Computed values

According to vdW-DF-cx, the (100) surface of HfPtZn (space group Cmcm) (4.3 Å film) (remark: doubtful) has a density of states N(E) averaged over approximately E_F ± 0.2 eV of 0.736 states/eV per atom.
At the HISS level, Ti4ZnInO2 (space group P-6m2) (+2.4% biaxial strain in the (10-10) plane) shows a density of states N(E) averaged over approximately E_F ± 0.2 eV of 0.485 states/eV per atom, an energy difference ΔE with respect to the unstrained lattice of 15.64 meV/atom and an average in-plane normal stress (+ tensile, − compressive) of 7.394 GPa.
At the HSE06 level, a film with its surfaces parallel to the (110) planes of YMnAu4 (ca. 8 Å thick, outermost gold exchanged for copper) (remark: doubtful) shows a density of states N(E) averaged over approximately E_F ± 0.2 eV of 0.454 states/eV per atom and a spin polarization near E_F of -13.11 %.
At the LDA (VWN) level, Ti3RuPd4 (space group P4/mmm, #123) shows a density of states N(E) averaged over approximately E_F ± 0.2 eV of 0.573 states/eV per atom.
According to r²SCAN+D3(BJ), Au2AgAl (space group P4/mmm) has a density of states N(E) averaged over approximately E_F ± 0.2 eV of 0.245 states/eV per atom and a mean Fermi speed of 11.34 10⁵ m/s.
At the LDA level, Pt3Rh3Al2 (space group Pmmm, #47) shows a density of states N(E) averaged over approximately E_F ± 0.2 eV of 0.695 states/eV per atom.
According to HSE06, PdCuAl2 (space group P4/mmm, #123) has a density of states N(E) averaged over approximately E_F ± 0.2 eV of 0.165 states/eV per atom, a mean Fermi speed of 13.07 10⁵ m/s, a G_H of 54.38 GPa, a Young's modulus (Voigt–Reuss–Hill average) of 145.2 GPa, a single-crystal elastic constant C11 of 247.5 GPa and a single-crystal elastic constant C12 of 56.34 GPa.
According to rMGGAC, Ir4NiSi2 (space group R-3m, #166) ((0001)-plane biaxial strain: +3%) has a density of states N(E) averaged over approximately E_F ± 0.2 eV of 0.561 states/eV per atom.
According to PBEsol, SrMg2In6 (space group Immm) has a density of states N(E) averaged over approximately E_F ± 0.2 eV of 0.344 states/eV per atom, a G_H of 15.10 GPa, a Young's modulus (Voigt–Reuss–Hill average) of 40.24 GPa, a VRH Poisson's ratio of 0.333, a speed of sound (longitudinal, polycrystalline) of 3.264 km/s and a polycrystalline transverse sound velocity of 1.635 km/s.
According to BEEF-vdW, CaSr3Zn2 (space group P4mm, #99) (using the BaSr3Zn2 cell parameters) has a density of states N(E) averaged over approximately E_F ± 0.2 eV of 0.962 states/eV per atom.
According to SCAN, Sc3TiZn4 (space group P4/mmm, #123) has a density of states N(E) averaged over approximately E_F ± 0.2 eV of 0.783 states/eV per atom.
According to LDA (VWN), Sr2Cu (space group I4/mcm, #140) has a density of states N(E) averaged over approximately E_F ± 0.2 eV of 0.863 states/eV per atom.
At the r2SCAN level, Ti3Mo5 (space group Imm2, #44) shows a density of states N(E) averaged over approximately E_F ± 0.2 eV of 1.085 states/eV per atom.
According to WC, ZrTi3C2 (space group Pm, #6) has a density of states N(E) averaged over approximately E_F ± 0.2 eV of 0.607 states/eV per atom.
According to PBEsol, LaPtSn (space group P-6m2, #187) has a density of states N(E) averaged over approximately E_F ± 0.2 eV of 0.506 states/eV per atom and a mean Fermi speed of 4.465 10⁵ m/s.
According to OFR2, orthorhombic Ti3Sn ((001)-plane biaxial strain: -1.5%) has a density of states N(E) averaged over approximately E_F ± 0.2 eV of 0.943 states/eV per atom, an energy difference ΔE with respect to the unstrained lattice of 6.763 meV/atom and an average in-plane normal stress (+ tensile, − compressive) of -4.049 GPa.
According to HSE06, Ba2PtNiSb2 (space group P-6m2, #187) has a density of states N(E) averaged over approximately E_F ± 0.2 eV of 0.572 states/eV per atom, a spin polarization near E_F of -30.05 % and a maximum spin magnetic moment on a single atom of 0.176 μ_B.
According to r2SCAN, HfMn2As2 (space group I4/mmm, #139) (using the HfMn2P2 cell parameters) has a density of states N(E) averaged over approximately E_F ± 0.2 eV of 0.640 states/eV per atom, a G_H of 88.66 GPa, a Young's modulus (Voigt–Reuss–Hill average) of 243.5 GPa, a single-crystal elastic constant C11 of 412.6 GPa, a single-crystal elastic constant C12 of 254.9 GPa and a single-crystal elastic constant C13 of 271.1 GPa.
At the PBEsol level, Sr2In6Ga (space group P-3m1, #164) (remark: doubtful) shows a density of states N(E) averaged over approximately E_F ± 0.2 eV of 0.399 states/eV per atom.
According to r²SCAN-L, Lu6PdIn2 (space group P-62m, #189) has a density of states N(E) averaged over approximately E_F ± 0.2 eV of 1.166 states/eV per atom.
According to PBEsol, Ga3PSb2 (space group P3m1) (at 2 GPa) has a density of states N(E) averaged over approximately E_F ± 0.2 eV of 0.045 states/eV per atom.
According to HSE06, Ti3Co2Cu (space group P4/mmm, #123) (+2.25% shear, axes [001] and [100]) has a density of states N(E) averaged over approximately E_F ± 0.2 eV of 0.839 states/eV per atom, an energy difference ΔE with respect to the unstrained lattice of 5.531 meV/atom and a τ_shear of 1.133 GPa.
According to BEEF-vdW, a (110) slab of Sc4ZrRh (space group C2/m, #12) (6.3 Å thick) has a density of states N(E) averaged over approximately E_F ± 0.2 eV of 1.216 states/eV per atom.
According to mBEEF, UReB3 (space group P63/mmc) (+3.6% biaxial strain in the (0001) plane) has a density of states N(E) averaged over approximately E_F ± 0.2 eV of 0.816 states/eV per atom, an energy difference ΔE with respect to the unstrained lattice of 54.86 meV/atom and an average in-plane normal stress (+ tensile, − compressive) of 20.96 GPa.
At the OFR2 level, MgGa6Al (space group P4/mmm, #123) (under 5 GPa pressure) shows a density of states N(E) averaged over approximately E_F ± 0.2 eV of 0.355 states/eV per atom.
According to SOGGA, HfAg4Zn (space group F-43m, #216) has a density of states N(E) averaged over approximately E_F ± 0.2 eV of 0.272 states/eV per atom.
At the OFR2 level, Ga4NAsSb2 (space group P3m1, #156) shows a density of states N(E) averaged over approximately E_F ± 0.2 eV of 0.192 states/eV per atom.
At the vdW-DF2 level, WZn2Ga (space group P4/mmm) shows a density of states N(E) averaged over approximately E_F ± 0.2 eV of 0.689 states/eV per atom, a mean Fermi speed of 3.853 10⁵ m/s, a G_H of 31.42 GPa, a Young's modulus (Voigt–Reuss–Hill average) of 85.72 GPa, a single-crystal elastic constant C11 of 131.7 GPa and a single-crystal elastic constant C12 of 112.5 GPa.
According to r²SCAN+rVV10, Cu2Si (space group P-62m, #189) has a density of states N(E) averaged over approximately E_F ± 0.2 eV of 0.207 states/eV per atom.
At the HSE06 level, Ca2PdAu (space group Fm-3m) shows a density of states N(E) averaged over approximately E_F ± 0.2 eV of 0.338 states/eV per atom and a mean Fermi speed of 8.578 10⁵ m/s.
According to r2SCAN, La4Pb2O (space group I4/mmm) (remark: doubtful: the average over energy may be far from the value at the Fermi level itself, and can even change the other way) has a density of states N(E) averaged over approximately E_F ± 0.2 eV of 1.174 states/eV per atom.
At the HSE06 level, Hf4FeNi (space group P4/mmm, #123) (using the Ti4FeNi cell parameters) shows a density of states N(E) averaged over approximately E_F ± 0.2 eV of 0.531 states/eV per atom.